Calculated properties

With RPBE, we obtain for the MnFeTe2(11-20) surface in P-3m1, #164 (8.3 Å thin film) (remark: doubtful: it includes the strain energy of another functional's geometry) a specific surface energy of 0.41 J m⁻². With r2SCAN, we obtain for the La3AgCd3Sn2(11-21) surface in P-62m, #189 a specific surface energy of 0.87 J m⁻². Calculations on the YAuTe(111) surface in F-43m, #216 with r2SCAN+rVV10 yield a specific surface energy of 0.58 J m⁻². With vdW-DF, we obtain for the NiCo2SiGe(11-20) surface in P-6m2, #187 (3.8 Å thin film) (remark: doubtful: it includes the strain energy of another functional's geometry) a specific surface energy of 1.43 J m⁻². Calculations on the PdNiSi2(010) surface in Pmc2_1, #26 (11.7 Å thin film) with PBEsol yield a specific surface energy of 2.04 J m⁻². As measured, Cu (Fm-3m) has a mean surface energy of 1.78 J/m². With r2SCAN, we obtain for the Cu(111) surface (12.4 Å thin film) (remark: doubtful: it includes the strain energy of another functional's geometry) a specific surface energy of 1.51 J m⁻².